DFT results

Na2Ti2As2H (space group I4/mmm) by r2SCAN+rVV10 => unit cell volume (14 atoms) 242.8 Å³, volume per atom 17.34 Å³
ZnPt2ScCa (space group I-4m2) by HSE06 => cell volume V (10 atoms) 204.3 Å³
Si39BC39As (space group P1) by r2SCAN => unit cell volume (80 atoms) 834.4 Å³, volume per atom 10.43 Å³
Al3Co2 (space group P-3m1) by r2SCAN => unit cell volume (Z = 1) 66.90 Å³
InCu2Ni2Sb (space group P-6m2) by HSE06 => cell volume V (Z = 1) 86.67 Å³
NbTaMo4 (space group Cmmm) by HSE06 => volume of the conventional unit cell (12 atoms) 193.7 Å³
OsPu3Rb2O12 (space group P-1) by r2SCAN+U => cell volume 279.9 Å³, number of atoms in the cell 18
HfTiSe4 (space group C2/m) by PBE+D3(BJ) => unit cell volume 268.7 Å³, number of formula units Z 2, volume per atom 22.39 Å³
Co7SnSi16 (space group Fm-3m) by r2SCAN => volume of the unit cell (Z = 4) 1284 Å³, volume per atom 13.37 Å³
YNa2SbO4 (space group P2/m) by optB86b-vdW => volume of the conventional unit cell (Z = 1) 112.1 Å³, volume per atom 14.01 Å³
B2AlP3 (space group Imm2) by SevenNet-l3i5 (machine-learned potential) => volume of the conventional unit cell (Z = 2) 165.7 Å³
YNi2Ge2 (space group Fmmm) by PET-OMat-S (machine-learned potential) => cell volume V (Z = 4) 323.2 Å³
OsBeSi (space group I4mm) by PBEsol => unit-cell volume (6 atoms) 67.65 Å³
strontium sulfite (space group P2_1/m) by r2SCAN => unit cell volume (10 atoms) 141.4 Å³
stannite CdCu2SiTe4 by vdW-DF-C09 => cell volume V 442.5 Å³, number of atoms in the cell 16
Ru3Nb2Ta10 (space group Cm) by MACE-MPA-0 (machine-learned potential) => unit-cell volume 514.9 Å³, number of atoms in the cell 30
Pt6GeSi2 (space group P-62m) by PET-OMat-S (machine-learned potential) => volume of the conventional unit cell 137.3 Å³, number of formula units Z 1, volume per atom 15.26 Å³
rock-salt chromium nitride (space group Fm-3m) by PET-OMat-S (machine-learned potential) (remark: not the ground state) => conventional cell volume (8 atoms) 70.34 Å³
Nb2AgLiO6 (space group R3) by HSE06 => unit cell volume (hexagonal axes, Z = 3) 350.1 Å³
In4ZnMgO8 (space group F-43m) by PW91 => unit cell volume 752.5 Å³, number of atoms in the cell 56, volume per atom 13.44 Å³
Ga2Al2PSb3 (space group Amm2) by PBEsol => conventional cell volume 425.7 Å³, number of formula units Z 2
Dy3SbO3 (space group C2/m) by r2SCAN => volume of the conventional unit cell (Z = 4) 515.5 Å³
Ru3NbTa (space group Cmcm) by PBEsol => volume of the unit cell 306.1 Å³, number of atoms in the cell 20
Ir2CdO6 (space group P-31m) by r2SCAN => volume of the conventional unit cell 110.6 Å³, number of atoms in the cell 9
CuGe12Si16P3 (space group P1) by r2SCAN+rVV10 => cell volume (Z = 1) 657.0 Å³
Ag3Au (space group Cmcm) by r2SCAN => unit cell volume 278.7 Å³, number of formula units Z 4
Co2TaGa (space group Fm-3m) by PBE => volume of the conventional unit cell 211.2 Å³, number of formula units Z 4
β-silver iodide by MS2 => cell volume V 138.2 Å³, number of formula units Z 2
MnNa4O4 (space group P-42_1c) by r2SCAN+U => unit cell volume 235.4 Å³, number of formula units Z 2
Au5Sn (space group R32) by r2SCAN => unit cell volume (hexagonal axes) 331.4 Å³, number of formula units Z 3, volume per atom 18.41 Å³
rock-salt calcium oxide by PBEsol => cell volume 108.9 Å³, number of atoms in the cell 8, volume per atom 13.62 Å³
AgCu3Tl4S4 (space group I-42m) by rVV10 => unit-cell volume (24 atoms) 533.9 Å³, volume per atom 22.24 Å³